Simulation summary

| crystal | space group | theory | result |
|---|---|---|---|
| Cu2ZnSnSeTe3 | No. 8 | PET-OMAD-S (machine-learned potential) | volume of the unit cell 426.4 Å³; number of formula units Z 2 |
| BaHf4N6 | No. 63 | r2SCAN | volume of the unit cell 596.2 Å³; number of formula units Z 4 |
| Nb3HfO8 | No. 47 | PBEsol | volume of the unit cell (Z = 1) 142.4 Å³; volume per atom 11.87 Å³ |
| Cs2RbI3 | No. 139 | SevenNet-l3i5 (machine-learned potential) | volume of the unit cell (12 atoms) 695.3 Å³ |
| ZnS2 | Pa-3 | r2SCAN | volume of the unit cell 210.7 Å³; number of formula units Z 4; volume per atom 17.56 Å³ |
| Sr2TiHfO6 | No. 123 | PBEsol | volume of the unit cell (10 atoms) 128.2 Å³ |
| LaSbO2Se | Cmcm | r2SCAN | volume of the unit cell (20 atoms) 368.8 Å³ |
| Hf2Rh | P-3m1 | r2SCAN | volume of the unit cell 110.7 Å³; number of atoms in the cell 6 |